Calculated properties

gamma-MnS (space group P63mc); r2SCAN; hole mass in the heaviest direction: 4.02 mₑ; holes' distance to the next band at their edge: 0.10 eV; electrons' least distance to the next band, among the states near their edge: 0.00 eV; holes' least distance to the next band, among the states near their edge: 0.00 eV
MgZnO2 (space group Pna21); r2SCAN; hole mass in the heaviest direction: 4.54 mₑ; holes' distance to the next band at their edge: 0.02 eV; electrons' least distance to the next band, among the states near their edge: 3.88 eV; holes' least distance to the next band, among the states near their edge: 0.00 eV
In3I2Cl (space group Cmcm); r²SCAN+rVV10; hole mass in the heaviest direction: 1.28 mₑ; holes' distance to the next band at their edge: 0.86 eV; electrons' least distance to the next band, among the states near their edge: 0.36 eV; holes' least distance to the next band, among the states near their edge: 0.55 eV; mean mass of the heavier carrier: 0.32 mₑ
HgPSe2S (space group P-1); r2SCAN; hole mass in the heaviest direction: 5.80 mₑ; holes' distance to the next band at their edge: 0.45 eV; electrons' least distance to the next band, among the states near their edge: 0.40 eV; holes' least distance to the next band, among the states near their edge: 0.37 eV; hole mass in the lightest direction within the layers in r2SCAN: 0.27 mₑ; ratio of the heaviest to the lightest hole mass within the layers in r2SCAN: 16.7
CaSc2O4 (calcium scandium oxide) (space group Pnma); r2SCAN; hole mass in the heaviest direction: 4.70 mₑ; holes' distance to the next band at their edge: 0.10 eV; electrons' least distance to the next band, among the states near their edge: 0.20 eV; holes' least distance to the next band, among the states near their edge: 0.00 eV; distance from the electrons' edge to the other spin's: 0.00 eV; distance from the holes' edge to the other spin's: 0.00 eV
AuCrTeSe (space group R3m); r²SCAN+rVV10; hole mass in the heaviest direction: 0.55 mₑ; holes' distance to the next band at their edge: 0.00 eV; electrons' least distance to the next band, among the states near their edge: 0.69 eV; holes' least distance to the next band, among the states near their edge: 0.00 eV
β-HfNBr; r2SCAN; hole mass in the heaviest direction: 1.85 mₑ; holes' distance to the next band at their edge: 0.83 eV; electrons' least distance to the next band, among the states near their edge: 1.24 eV; holes' least distance to the next band, among the states near their edge: 0.70 eV; mean electron mass within the layers in r2SCAN: 0.60 mₑ
LiSbS2 (space group Fdd2); r²SCAN+rVV10; hole mass in the heaviest direction: 0.43 mₑ; holes' distance to the next band at their edge: 0.78 eV; electrons' least distance to the next band, among the states near their edge: 0.00 eV; holes' least distance to the next band, among the states near their edge: 0.43 eV; mean mass of the heavier carrier: 0.34 mₑ
Ca2PbO4 (calcium lead oxide) (space group Pbam); r2SCAN; hole mass in the heaviest direction: 4.638 mₑ; holes' distance to the next band at their edge: 0.34 eV
Tl2FeGaS4 (thallium iron gallium sulfide) (space group C2); r²SCAN+rVV10; hole mass in the heaviest direction: 2.38 mₑ; holes' distance to the next band at their edge: 0.21 eV; electrons' least distance to the next band, among the states near their edge: 0.01 eV; holes' least distance to the next band, among the states near their edge: 0.13 eV
SbBr2Cl (space group Cc); PBE+D3; hole mass in the heaviest direction: 0.57 mₑ; density-of-states mass of the holes: 0.49 mₑ; holes' distance to the next band at their edge: 0.79 eV; holes' least distance to the next band, among the states near their edge: 0.67 eV; ratio of the heavier carrier's mean mass to the lighter one's: 1.45; mean mass of the heavier carrier: 0.74 mₑ
Tl2HfCl6 (thallium hafnium chloride) (space group Fm-3m); r2SCAN; hole mass in the heaviest direction: 1.906 mₑ; holes' distance to the next band at their edge: 0.07 eV; mean mass of the heavier carrier: 2.33 mₑ; ratio of the heavier carrier's mean mass to the lighter one's: 1.22
TlSbO3 (space group R-3); r2SCAN; hole mass in the heaviest direction: 1.35 mₑ; holes' distance to the next band at their edge: 1.57 eV; electrons' least distance to the next band, among the states near their edge: 1.94 eV; holes' least distance to the next band, among the states near their edge: 1.42 eV
Hg3Se2Cl2 (space group I213); r²SCAN+rVV10; hole mass in the heaviest direction: 2.02 mₑ; holes' distance to the next band at their edge: 0.09 eV; electrons' least distance to the next band, among the states near their edge: 0.59 eV; holes' least distance to the next band, among the states near their edge: 0.00 eV; mean mass of the heavier carrier: 2.02 mₑ
AsSI (space group P21/c); r²SCAN+rVV10; hole mass in the heaviest direction: 5.13 mₑ; holes' distance to the next band at their edge: 0.46 eV; electrons' least distance to the next band, among the states near their edge: 0.09 eV; holes' least distance to the next band, among the states near their edge: 0.00 eV; mean mass of the heavier carrier: 1.80 mₑ
barium monoferrite (BaFe2S4) (space group I4/m); r²SCAN+rVV10; hole mass in the heaviest direction: 4.83 mₑ; holes' distance to the next band at their edge: 0.59 eV; electrons' least distance to the next band, among the states near their edge: 0.06 eV; holes' least distance to the next band, among the states near their edge: 0.23 eV
kesterite Cu2ZnSnS4; r2SCAN; hole mass in the heaviest direction: 0.90 mₑ; holes' distance to the next band at their edge: 0.07 eV; electrons' least distance to the next band, among the states near their edge: 1.58 eV; holes' least distance to the next band, among the states near their edge: 0.00 eV; distance from the electrons' edge to the other spin's: 0.00 eV; distance from the holes' edge to the other spin's: 0.00 eV
TlGe2IBr4 (space group I4/mcm); r²SCAN+rVV10; hole mass in the heaviest direction: 2.57 mₑ; holes' distance to the next band at their edge: 0.37 eV; electrons' least distance to the next band, among the states near their edge: 0.92 eV; holes' least distance to the next band, among the states near their edge: 0.12 eV
Rb2Hg3Se4 (rubidium mercury selenide) (space group Cm); r²SCAN+rVV10 (remark: or more); hole mass in the heaviest direction: 50 mₑ
LiCdSb (lithium cadmium antimonide) (space group Pnma); r²SCAN+rVV10; hole mass in the heaviest direction: 0.68 mₑ; holes' distance to the next band at their edge: 0.08 eV; electrons' least distance to the next band, among the states near their edge: 0.58 eV; holes' least distance to the next band, among the states near their edge: 0.00 eV; mean mass of the heavier carrier: 0.38 mₑ; contrast between the electrons' and the holes' directions: 27.7
Si3AsP2Cl3 (space group P31m); r²SCAN+rVV10; hole mass in the heaviest direction: 0.86 mₑ; holes' distance to the next band at their edge: 0.11 eV; electrons' least distance to the next band, among the states near their edge: 0.37 eV; holes' least distance to the next band, among the states near their edge: 0.00 eV; limited density-of-states mass of the electrons: 1.94 mₑ
SrCaGe (strontium calcium germanide) (space group Pnma); r²SCAN+rVV10; hole mass in the heaviest direction: 4.57 mₑ; holes' distance to the next band at their edge: 0.16 eV; electrons' least distance to the next band, among the states near their edge: 0.67 eV; holes' least distance to the next band, among the states near their edge: 0.00 eV; mean mass of the heavier carrier: 0.70 mₑ; contrast between the electrons' and the holes' directions: 13.9
Ge2SiSe4 (space group Pc); r2SCAN (remark: or more); hole mass in the heaviest direction: 50 mₑ
KTe2O6 (space group C2/m); r2SCAN; hole mass in the heaviest direction: 11.95 mₑ; holes' distance to the next band at their edge: 0.15 eV; electrons' least distance to the next band, among the states near their edge: 0.69 eV; holes' least distance to the next band, among the states near their edge: 0.01 eV; distance from the electrons' edge to the other spin's: 0.00 eV; distance from the holes' edge to the other spin's: 0.00 eV
α-BiBr (space group C2/m); r²SCAN+rVV10; hole mass in the heaviest direction: 2.58 mₑ; holes' distance to the next band at their edge: 0.10 eV; electrons' least distance to the next band, among the states near their edge: 0.01 eV; holes' least distance to the next band, among the states near their edge: 0.03 eV; mean mass of the heavier carrier: 0.62 mₑ
Hg3(BO3)2 (space group R-3c); r²SCAN+rVV10; hole mass in the heaviest direction: 6.28 mₑ; holes' distance to the next band at their edge: 0.11 eV; electrons' least distance to the next band, among the states near their edge: 1.60 eV; holes' least distance to the next band, among the states near their edge: 0.00 eV; distance from the electrons' edge to the other spin's: 0.00 eV; distance from the holes' edge to the other spin's: 0.00 eV
CsAuO2 (space group Cmcm); r2SCAN; hole mass in the heaviest direction: 27.03 mₑ; holes' distance to the next band at their edge: 0.21 eV; electrons' least distance to the next band, among the states near their edge: 0.00 eV; holes' least distance to the next band, among the states near their edge: 0.00 eV; distance from the electrons' edge to the other spin's: 0.00 eV; distance from the holes' edge to the other spin's: 0.00 eV
LiSr2CuAs2 (lithium strontium copper arsenide) (space group Pmmn); r²SCAN+rVV10; hole mass in the heaviest direction: 0.949 mₑ; holes' distance to the next band at their edge: 0.11 eV; limited density-of-states mass of the electrons: 0.70 mₑ
SiS2 (space group P42/nmc); r²SCAN+rVV10 (remark: or more); hole mass in the heaviest direction: 50 mₑ
CaPbBr4 (calcium lead bromide) (space group Fdd2); r2SCAN; hole mass in the heaviest direction: 6.46 mₑ; density-of-states mass of the holes: 7.42 mₑ; holes' distance to the next band at their edge: 0.18 eV; holes' least distance to the next band, among the states near their edge: 0.00 eV
AgI (space group Fm-3m); r²SCAN+rVV10; hole mass in the heaviest direction: 0.50 mₑ; holes' distance to the next band at their edge: 0.00 eV; electrons' least distance to the next band, among the states near their edge: 4.66 eV; holes' least distance to the next band, among the states near their edge: 0.00 eV; greatest mass of either carrier in any direction: 0.50 mₑ; greater of the two carriers' density-of-states masses: 4.68 mₑ
α-SnS; r²SCAN+rVV10; hole mass in the heaviest direction: 3.65 mₑ; holes' distance to the next band at their edge: 0.21 eV; electrons' least distance to the next band, among the states near their edge: 0.72 eV; holes' least distance to the next band, among the states near their edge: 0.00 eV; greatest mass of either carrier in any direction: 3.65 mₑ [measured: hole mass 0.95 m_e (orthorhombic, density-of-states)]